Simulation summary

DFT-r2SCAN gives Ba2Pb2Cu2TaO8Cl in P4/mmm, No. 123 a net moment of 0.00 μB/formula unit.
DFT-r2SCAN gives MnP2 in Pnnm, No. 58 a total magnetic moment of 0.00 μB/formula unit.
DFT-r2SCAN predicts that Ca4Ni6MoO16 in Fmm2, No. 42 has a net magnetic moment of 0.00 μB per formula unit.
r2SCAN+U gives TaWO5 in P2_1/m, No. 11 (remark: the magnetic order is undecided) a magnetic moment per formula unit of 1.00 μB.
DFT-PBEsol gives Li4MoFe3P4 in Amm2, No. 38 (remark: another spin order may be lower) a net magnetic moment of 2.77 μB/formula unit.
r2SCAN+rVV10 gives Cs3AcNp2Te6 in C2/m a total spin moment of 8.00 μB/formula unit.
DFT-r2SCAN gives HfTiTaB6 in P6mm, No. 183 a magnetic moment of 0.00 μB per formula unit.
DFT-r2SCAN gives Ru2Ni2GeSi in P4mm, No. 99 (remark: another spin order may be lower) a total spin moment of 3.24 μB/formula unit.
r2SCAN+U predicts that Al2VO4 in Pnma, No. 62 has a magnetic moment of 0.00 μB per formula unit.
DFT-r2SCAN gives Cs3ThO3I in P63/m a net magnetic moment per formula unit of 0.00 μB.
DFT-r2SCAN predicts that La2Ti2O7 in P21 has a net magnetic moment per formula unit of 0.00 μB.
DFT-r2SCAN gives Ir6ZnGa2Al3 in Immm, No. 71 a magnetic moment of 0.00 μB per formula unit.
optB88-vdW gives Er9Zr2Co2Ni6Bi11 in C2, No. 5 (remark: 4f moments left out) a magnetic moment of 0.00 μB/formula unit.
r2SCAN+rVV10 gives cubic perovskite CsYbF3 in Pm-3m a total magnetic moment of 0.00 μB per formula unit.
DFT-r2SCAN predicts that GePN3 in Cc, No. 9 has a total magnetic moment per formula unit of 0.00 μB.
r2SCAN0 gives CsPF6 in R-3, No. 148 a magnetic moment of 0.00 μB/formula unit.
DFT-r2SCAN predicts that Pb2SbTe in R-3m, No. 166 has a net magnetic moment of 0.00 μB per formula unit.
vdW-DF-cx predicts that BiSiTe3 in P-31m, No. 162 has a net moment of 0.00 μB/formula unit.
DFT-r2SCAN predicts that LaCoGe in I4_1md, No. 109 has a total spin moment of 0.00 μB per formula unit.
DFT-HSE06 predicts that CdTi2O5 in Cmcm, No. 63 has a net magnetic moment of 0.00 μB per formula unit.
r2SCAN+rVV10 gives SiS2 in Fdd2 a net moment of 0.00 μB per formula unit.
DFT-r2SCAN gives Sr3GdAl8O16 in P21 a magnetic moment per formula unit of 0.00 μB.
r2SCAN+rVV10 predicts that Ag2TiCl6 in R-3, No. 148 has a magnetic moment of 0.00 μB/formula unit.
DFT-r2SCAN predicts that NiRhZn in P-3m1, No. 164 has a total magnetic moment of 1.09 μB/formula unit.
WC gives Heusler Ni2MnSn in Fm-3m a total spin moment of 4.15 μB per formula unit.
DFT-r2SCAN predicts that V2CrGe in P4_2/mmc, No. 131 has a magnetic moment of 0.00 μB/formula unit.
DFT-r2SCAN gives TaWMoCo5 in Amm2, No. 38 (remark: another spin order may be lower) a total spin moment of 3.73 μB/formula unit.
DFT-HSE06 gives CsLiHfF6 in P312, No. 149 a magnetic moment of 0.00 μB/formula unit.
DFT-r2SCAN predicts that AuFeZr2F11 in C2/m, No. 12 (remark: another spin order may be lower) has a net moment of 4.00 μB per formula unit.
DFT-PBE predicts that MnOF in Pnma, No. 62 has a magnetic moment of 0.00 μB per formula unit.
DFT-r2SCAN predicts that Zr36Au17C18P in P-6m2, No. 187 has a net moment of 0.00 μB/formula unit.
OFR2 predicts that Pd5Mn2Sb in I4/mmm, No. 139 (remark: not the ground state) has a magnetic moment of 8.71 μB per formula unit.